DFT results

| Compound | Space group | Theory | Interband ε2 at 0.5 eV | Interband ε2 at 0.75 eV | Interband ε2 at 1 eV | Interband ε2 at 1.25 eV | Interband ε2 at 1.5 eV | Interband ε2 at 2 eV |
|---|---|---|---|---|---|---|---|---|
| Ti2SbP | R3m | r2SCAN meta-GGA | 72 | 45 | 34 | 29 | 25 | 18 |